Calculated properties

HSE predicts that cubic Co7Rh in Fm-3m, #225 (remark: doubtful: the run may have ended in a false, metastable or unconverged electronic or spin state) has a net moment per formula unit of 14.53 μB.

PBE+U predicts that KNa2MnO3 in Pnma (remark: another spin order may be lower) has a net moment per formula unit of 4.00 μB.

r²SCAN gives monoclinic CrF10MnZn2 in P2_1/c, #14 (remark: another spin order may be lower) a net moment per formula unit of 7.0 μB.

PBEsol+U gives NaCuAsO4 in I-4 (remark: another spin order may be lower) a net moment per formula unit of 1.03 μB.

MS2 predicts that cubic OU in Fm-3m, #225 has a net moment per formula unit of 2.01 μB.

r²SCAN gives Al2SiO5 in Pnnm a net moment per formula unit of 0.00 μB.

r²SCAN gives tetragonal FSY a net moment per formula unit of 0.00 μB.

r²SCAN gives tetragonal CsFe2O4Rb in I-4, #82 a net moment per formula unit of 0.00 μB.

r2SCAN+rVV10 predicts that tetragonal Ba3O7Os2 in I4/mmm, #139 (remark: the magnetic order is undecided) has a net moment per formula unit of 3.95 μB.

GGA-PBE predicts that TiBH in P63/mmc has a net moment per formula unit of 0.00 μB.

r²SCAN gives KNa2As in Fm-3m a net moment per formula unit of 0.00 μB.

r2SCAN+rVV10 gives CaIn4I2Br4 in P4/mnc a net moment per formula unit of 0.00 μB.

r²SCAN gives tetragonal Cr2EuKO6 in P4/mmm, #123 a net moment per formula unit of 0.00 μB.

r²SCAN gives monoclinic BLi3N2 in C2/m, #12 a net moment per formula unit of 0.00 μB.

v2-sregTM gives tetragonal AsCoNdO in P4/nmm, #129 a net moment per formula unit of 3.53 μB.

GGA-PBE predicts that spinel GeNi2O4 (remark: doubtful; other calculations of this phase find no net moment) has a net moment per formula unit of 4.00 μB.

HSE predicts that Sr3MoO6 in R-3 has a net moment per formula unit of 0.00 μB.

HSE predicts that orthorhombic Ca7CdO40Sn16 in Fmm2, #42 has a net moment per formula unit of 0.00 μB.

HSE gives Mg2CdCo3O6 in R3 (remark: not the ground state) a net moment per formula unit of 9.0 μB.

BLYP predicts that rhombohedral CoRu in R-3m, #166 (remark: not the ground state) has a net moment per formula unit of 1.01 μB.

r2SCAN+rVV10 gives monoclinic IOSc in C2/m, #12 a net moment per formula unit of 0.00 μB.

r²SCAN gives rhombohedral CuHf3N3Se2 in R-3m, #166 a net moment per formula unit of 0.00 μB.

AM05+U predicts that cubic ErGa3 in Pm-3m, #221 (remark: other calculations of this phase find no net moment) has a net moment per formula unit of 2.99 μB.

r2SCAN+D4 predicts that LaOBr in P4/nmm has a net moment per formula unit of 0.00 μB.

r²SCAN gives CaMgO2 in Pmmn a net moment per formula unit of 0.00 μB.

PBEsol+SOC gives Ba2NiN2 in I4/mmm (remark: other calculations of this phase find no net moment) a net moment per formula unit of 1.96 μB.

r²SCAN gives TlHg2RhF6 in P-1 a net moment per formula unit of 0.00 μB.

HSE06+D3 predicts that rhombohedral Li2S3Zn2 in R-3m, #166 has a net moment per formula unit of 0.00 μB.

r²SCAN predicts that rhombohedral FLiMn5O7 in R3m, #160 (remark: another spin order may be lower) has a net moment per formula unit of 21.0 μB.

r²SCAN gives Ca2Ag in Pnma a net moment per formula unit of 0.00 μB.

r²SCAN gives tetragonal Au2PdSm in P4/mmm, #123 (remark: 4f moments left out) a net moment per formula unit of 0.00 μB.

r²SCAN predicts that orthorhombic Fe3Pt3Ti2 in Pmmm, #47 (remark: doubtful) has a net moment per formula unit of 5.69 μB.